First-principles data

| compound | space group | method | remark | result |
|---|---|---|---|---|
| K2Te | Fm-3m | DFT-r2SCAN | - | cell volume 549.1 Å³; number of formula units Z 4; volume per atom 45.76 Å³ |
| Rb2Cd2OSe2 | C2/m | DFT-HSE06 | - | cell volume 387.4 Å³; number of atoms in the cell 14; volume per atom 27.67 Å³ |
| CdScInO4 | Imma | MACE-MPA-0+D3(BJ) (machine-learned potential) | - | volume of the unit cell 382.7 Å³; number of atoms in the cell 28 |
| LuBiSe3 | P21/m | r2SCAN+rVV10 | - | conventional cell volume 289.3 Å³; number of atoms in the cell 10 |
| GaAlPSb | P3m1 | PET-OMAD-S (machine-learned potential) | - | volume of the conventional unit cell 97.55 Å³; number of atoms in the cell 4 |
| MnVCo6Si4 | C2/m | SevenNet-0 (machine-learned potential) | doubtful: it relaxed to a cell whose proportions differ from the given one's by over 8% | volume of the unit cell 262.8 Å³; number of formula units Z 2 |
| Ba2Rh2Sn | C2/c | r2SCAN+rVV10 | - | unit-cell volume (Z = 4) 522.4 Å³; volume per atom 26.12 Å³ |
| TiIr | Cmcm | DFT-PBE | - | unit cell volume (8 atoms) 124.6 Å³; volume per atom 15.58 Å³ |
| D023 ZrAl3 | I4/mmm | DFT (LDA) | - | unit cell volume (16 atoms) 264.5 Å³ |
| Mo2Rh | Cmme | HISS | - | unit cell volume 177.0 Å³; number of atoms in the cell 12; volume per atom 14.75 Å³ |
| fluorite-type PtSn2 | Fm-3m | optB86b-vdW | - | conventional cell volume (12 atoms) 275.5 Å³; volume per atom 22.96 Å³ |
| Ca5AgGa4 | P4/mmm | DFT-r2SCAN | - | cell volume V 244.2 Å³; number of atoms in the cell 10 |
| Ir8Ga | I4/mmm | GAM | - | unit-cell volume (Z = 2) 259.3 Å³ |
| NbSi2 | Cmcm | rVV10 | - | cell volume (Z = 4) 186.4 Å³; volume per atom 15.53 Å³ |
| TiN | I4/mmm | MACE-MPA-0 (machine-learned potential) | - | volume of the conventional unit cell 38.11 Å³; number of formula units Z 2 |
| BaSrGe2O6 | Fm-3m | HSE12 | - | unit cell volume 453.3 Å³; number of formula units Z 4; volume per atom 11.33 Å³ |